RbGdFeO₃ (P2₁/m) was studied in r2SCAN+U, where its mean Bader charge (Rb) equals 0.85 e, its mean Bader charge (Gd) equals 2.05 e, its mean Bader charge (Fe) equals 1.26 e and its mean Bader charge (O) equals -1.39 e.

Within r2SCAN+U, Ca₂Ni₂O₅ (Pbam) is found to have a mean Bader charge (Ca) of 1.60 e, a mean Bader charge (Ni) of 1.39 e and a mean Bader charge (O) of -1.20 e.

Ba₄InIr₃O₁₂ (C2/m) was studied in r²SCAN, where its mean Bader charge (Ba) equals 1.62 e, its mean Bader charge (In) equals 2.03 e, its mean Bader charge (Ir) equals 1.74 e and its mean Bader charge (O) equals -1.14 e.

Within r²SCAN, RhAu₂Zn₅ (I4/mmm) is found to have a mean Bader charge (Rh) of -0.70 e, a mean Bader charge (Au) of -0.54 e and a mean Bader charge (Zn) of 0.35 e.

Mg₂CuAl (P4mm) was studied in r²SCAN, where its mean Bader charge (Mg) equals 1.02 e, its mean Bader charge (Cu) equals -1.92 e and its mean Bader charge (Al) equals -0.12 e.

Within r²SCAN, Mn₂RuPt₉ (P4/mmm) is found to have a mean Bader charge (Mn) of 1.12 e, a mean Bader charge (Ru) of 0.63 e and a mean Bader charge (Pt) of -0.32 e.

LuCuSb2 (P4/nmm) was studied in r²SCAN, where its mean Bader charge (Lu) equals 1.65 e, its mean Bader charge (Cu) equals -0.11 e and its mean Bader charge (Sb) equals -0.77 e.

YPtZn (P6̄2m) was studied in r²SCAN, where its mean Bader charge (Y) equals 1.75 e, its mean Bader charge (Pt) equals -1.79 e and its mean Bader charge (Zn) equals 0.04 e.

Within r²SCAN, Ca₂IrInN (P4/mmm) is found to have a mean Bader charge (Ca) of 1.36 e, a mean Bader charge (Ir) of -0.48 e, a mean Bader charge (In) of -0.89 e and a mean Bader charge (N) of -1.36 e.

Within r2SCAN+rVV10, K₂Sc₂Bi₂S (I4/mmm) is found to have a mean Bader charge (K) of 0.75 e, a mean Bader charge (Sc) of 1.60 e, a mean Bader charge (Bi) of -1.60 e and a mean Bader charge (S) of -1.51 e.

Within r2SCAN+rVV10, Rb₄MnS₄ (P4₂/nmc) is found to have a mean Bader charge (Rb) of 0.80 e, a mean Bader charge (Mn) of 1.22 e and a mean Bader charge (S) of -1.11 e.

MnCo3B4 (Pm) was studied in r²SCAN, where its mean Bader charge (Mn) equals 0.78 e, its mean Bader charge (Co) equals 0.24 e and its mean Bader charge (B) equals -0.38 e.

Zr₅CoPb₃ (P6₃/mcm) was studied in r²SCAN, where its mean Bader charge (Zr) equals 1.19 e, its mean Bader charge (Co) equals -1.49 e and its mean Bader charge (Pb) equals -1.48 e.

BaPd4SnAs2 (P4/mmm) was studied in r²SCAN, where its mean Bader charge (Ba) equals 1.31 e, its mean Bader charge (Pd) equals -0.32 e, its mean Bader charge (Sn) equals 0.71 e and its mean Bader charge (As) equals -0.37 e.

Within r²SCAN, Mo₃Rh₄ (Immm) is found to have a mean Bader charge (Mo) of 0.74 e and a mean Bader charge (Rh) of -0.56 e.

Pd2Pt8Cu (C2/m) was studied in r²SCAN, where its mean Bader charge (Pd) equals 0.13 e, its mean Bader charge (Pt) equals -0.09 e and its mean Bader charge (Cu) equals 0.47 e.

C₈H₁₀O₅ (P2₁) was studied in r2SCAN+rVV10, where its mean Bader charge (C) equals 0.48 e, its mean Bader charge (H) equals 0.19 e and its mean Bader charge (O) equals -1.14 e.

Ag₂HgGeTe₂S₂ (Fmm2) was studied in r2SCAN+rVV10, where its mean Bader charge (Ag) equals 0.30 e, its mean Bader charge (Hg) equals 0.35 e, its mean Bader charge (Ge) equals 0.94 e, its mean Bader charge (Te) equals -0.21 e and its mean Bader charge (S) equals -0.74 e.

Within r²SCAN, Ta4Rh5Ga (Pmmm) is found to have a mean Bader charge (Ta) of 1.16 e, a mean Bader charge (Rh) of -1.00 e and a mean Bader charge (Ga) of 0.35 e.

Within r²SCAN, K₃Sr₂BiO₆ (C2/m) is found to have a mean Bader charge (K) of 0.82 e, a mean Bader charge (Sr) of 1.57 e, a mean Bader charge (Bi) of 2.44 e and a mean Bader charge (O) of -1.34 e.

Ba₄BiI₃ (P2/c) was studied in r2SCAN+rVV10, where its mean Bader charge (Ba) equals 1.23 e, its mean Bader charge (Bi) equals -1.90 e and its mean Bader charge (I) equals -1.01 e.

Within r2SCAN+rVV10, ZnIn2S4 (R3m) is found to have a mean Bader charge (Zn) of 0.96 e, a mean Bader charge (In) of 1.38 e and a mean Bader charge (S) of -0.93 e.

Within r²SCAN, ZrPd12Cu6 (R-3) is found to have a mean Bader charge (Zr) of 1.83 e, a mean Bader charge (Pd) of -0.28 e and a mean Bader charge (Cu) of 0.25 e.

Ni₈AlSi₂ (Immm) was studied in r²SCAN, where its mean Bader charge (Ni) equals -0.38 e, its mean Bader charge (Al) equals 2.04 e and its mean Bader charge (Si) equals 0.51 e.